Within DFT-HSE06, VNa₂CsSe₄ (space group I4̄2m, #121) is found to have a theoretical lowest direct bandgap of 1.96 eV and a theoretical energy gap including spin-orbit interaction of 1.90 eV.
Within r2SCAN+rVV10, AuLa₅Se₈ (space group I4̄, #82) is found to have a distance to the convex hull of 87 meV atom⁻¹, an energy of cohesion of 5.36 eV per atom, a mass per unit volume of 6.88 g/cm^3 and an E_form (SOC) of -2.029 eV per atom.
TeO3 (space group Pnna) was studied in DFT-r2SCAN, where its softest optical mode frequency at q = 0 (negative if unstable) equals 56.65 cm^-1, its average lattice thermal conductivity at 300 K equals 22.82 W/m·K and its κ_l,avg (300 K, no isotope scattering) equals 23.40 W/m·K.
Mg2MoO4(SeO3) (space group P21) was studied in DFT-r2SCAN, where its k²_max (thickness-shear mode) equals 4.2 %, its highest transverse thin-film piezoelectric coefficient e_31,f equals 0.36 C m⁻² and its (e_31,f²/ε)_max equals 2.1 GPa.
Within r2SCAN and r2SCAN+rVV10, Ba4SnAs4 (space group P42/nmc) is found to have a max. polar LO freq. of 224 cm^-1.
HfMoS4 (space group R3m) was studied in rVV10, where its softest optical mode frequency at q = 0 (negative if unstable) equals 25.12 cm^-1.
The Mössbauer signal from 121Sb nuclei in BiZr₂Sb₂ (space group P4/mbm, #127) was studied in DFT-r2SCAN, where its isomer shift at Sb nuclei (InSb standard) equals 0.36 mm/s, its electric quadrupole interaction parameter eQV_zz for antimony equals -2.05 mm/s, its principal EFG component V_zz at the Sb site equals 4.69 ×10²¹ V/m² and its EFG asymmetry (Sb) equals 0.43.
K2CoO2 (space group P21/c) was studied in DFT-r2SCAN, where its elastic shear modulus equals 15 GPa and its E equals 40 GPa.
Within EAM (force field), Al₃Ni₄Fe (space group Cmmm, #65) (remark: not the ground state) is found to have a volume per atom of 12.8 Å3/atom.
M-Ta₃LiO₈ was studied in DFT-r2SCAN, where its separation between the self-trapped electron level and the bottom of the conduction band equals 0.79 eV, its self-trapping energy E_ST for electrons equals 0.16 eV and its Ta-centered electron polaron level depth equals 0.79 eV.
Within DFT-r2SCAN, a random alloy of Y0.933Ni0.067N (space group Fm-3m) is found to have a volume per atom of 14.4 Å3/atom.
Within DFT-HSE06, neutral Fᵢ in RuLu₆O₁₂ (space group R3̄, #148) (38 atoms per supercell) is found to have a density of states within about 0.4 eV of the Fermi energy of 0.033 states/eV per atom, a degree of spin polarisation around E_F of 60.77 %, a total spin moment m_s of the cell of 5 μB and a maximum spin magnetic moment on a single atom of 1.916 μB.
Sc₆TeO₁₂ (space group R3̄, #148) was studied in DFT-r2SCAN, where its specific heat at constant volume at 298 K equals 0.596 J/g·K.
Within DFT-r2SCAN, the Sc₂Y₂O (100) surface (space group P4/mmm, #123) (YScO termination above YSc) is found to have a work function Φ of 3.04 eV.
Within r2SCAN+SOC, GaAs (space group P4₂/mnm, #136) (remark: The undoped crystal's own electrons and holes change the coefficient by 10 μV/K or more up to 10¹⁸ per cm³ at 900 K, and the second set's often at heavier doping and lower temperature too. Those values hang on the gap, and on giving electrons and holes the same relaxation time. r2SCAN usually makes a gap too narrow. HSE06 gives these bands a gap of 1.24 eV) is found to have a Seebeck coefficient α at 600 K without doping of -399 μV K⁻¹ and a Seebeck coefficient α at 900 K without doping of -293 μV K⁻¹.
SnGaIrCa (space group C2/m, #12) was studied in DFT-r2SCAN, where its elastic shear modulus equals 40.1 GPa, its E equals 102 GPa, its Poisson's ratio σ equals 0.28, its mass per unit volume equals 8.38 g/cm^3, its bulk modulus under hydrostatic loading equals 72.8 GPa and its A_U equals 0.90.
Ru₂NiY₄ (space group R3̄m, #166) was studied in DFT-r2SCAN, where its theoretical band gap equals 0.00 eV.
Within r2SCAN+rVV10 with HSE06 band edges, N_S in In₂AgAsS₂ (space group I4̄m2, #119) (remark: further charges may be stable) is found to have a number of unpaired electrons (q = 0) of 1 and a number of unpaired electrons (q = -1) of 0.00.
Within DFT-r2SCAN, W₂InLiO₈ (space group C2/c, #15) is found to have a distance to the convex hull of 0.0 meV atom⁻¹, an energy of cohesion of 5.84 eV per atom, a mass per unit volume of 7.41 g/cm^3 and an E_form (SOC) of -2.277 eV per atom. As measured, it has a density of 7.31 g/cm³ (single crystal).
Ba2NiPtO6 (space group P-3m1) was studied in r2SCAN+U, where its hole effective mass in the ab plane equals 4.8 m0 and its effective mass of holes in the c direction equals 3.6 m0.
Bi₄TeS₅ (space group C2/m, #12) was studied in DFT-r2SCAN, where its ε_∞ equals 17.46.
AgBr(100) covered by Ga₂AsP(100) [zincblende (110)] was studied in r2SCAN+rVV10, where its work of separation (WoS) equals 0.76 J/m², its shortest film–substrate distance equals 2.37 Å and its potential step due to the interface dipole equals 0.37 eV.
Within DFT-r2SCAN, Fe3NiP4 (space group Pm) is found to have a shortest Fe–P bond length of 2.20 Å and a shortest Ni–P bond length of 2.24 Å.
Within DFT-r2SCAN, Al₂Y₆O (space group Fm3̄m, #225) is found to have a mean force-constant self-term for Y of 85 N/m, a mean force-constant self-term for Al of 56 N/m and a mean force-constant self-term for O of 102 N/m.